{"compound": "K4NiO4", "space_group": "C2/m, #12", "method": "DFT (PBEsol)", "E_form [eV/atom]": -1.15}
{"compound": "BiNaO6Si2", "space_group": "C2/c, #15", "method": "r2SCAN meta-GGA", "Na-site Vzz [×10²¹ V/m²]": 1.01, "sodium electric field gradient (EFG) asymmetry parameter": 0.07, "magnitude of CQ(Na) [MHz]": 2.54, "Na NQR frequency ν_NQR (highest line) [MHz]": 1.27, "Bi-site Vzz [×10²¹ V/m²]": 31.9, "bismuth electric field gradient (EFG) asymmetry parameter": 0.90}
{"compound": "Im-3m Ra(100) on Fm-3m TaC(100)", "method": "r²SCAN+rVV10", "work of separation [J m⁻²]": 0.94, "d_min (film–substrate) [Å]": 3.06, "interfacial contact potential [eV]": -1.31}
{"compound": "BaCa3Sr2", "space_group": "P4/mmm, #123", "system": "+2% biaxial strain in the (100) plane", "method": "AM05", "electronic density of states near the Fermi level (within about 0.2 eV) [states/eV per atom]": 1.581}